DFT results

Crystal; Space group; Case; Method; Result
rhombohedral In2MgN2; No. 166; temperature: 300, grain: 20; Boltzmann equation in r²SCAN+rVV10; "orientation-averaged phonon thermal conductivity at room temperature from r²SCAN Boltzmann transport calculations 10.96 W/m-K; minimum over directions of the lattice thermal conductivity κl at room temperature from r2SCAN Boltzmann transport 10.54 W/m-K; lattice thermal conductivity anisotropy ratio κ_max/κ_min at room temperature (BTE, r2SCAN) 1.06; average frequency-normalised phonon linewidth at room temperature (Boltzmann transport, r2SCAN) 2.50 %; relative coherence contribution to the lattice thermal conductivity at room temperature (BTE, r2SCAN) 1.00 %; average κ_lat (r2SCAN+vdW, 300 K, grain size 20 nm) 3.99 W/m-K"
Cu3Au3Ta2Te8; R3m; temperature: 300; Boltzmann equation in r²SCAN; "orientation-averaged phonon thermal conductivity at room temperature from r²SCAN Boltzmann transport calculations 1.84 W/m-K; minimum over directions of the lattice thermal conductivity κl at room temperature from r2SCAN Boltzmann transport 1.84 W/m-K; lattice thermal conductivity anisotropy ratio κ_max/κ_min at room temperature (BTE, r2SCAN) 1.00; average frequency-normalised phonon linewidth at room temperature (Boltzmann transport, r2SCAN) 2.77 %; relative coherence contribution to the lattice thermal conductivity at room temperature (BTE, r2SCAN) 2.73 %"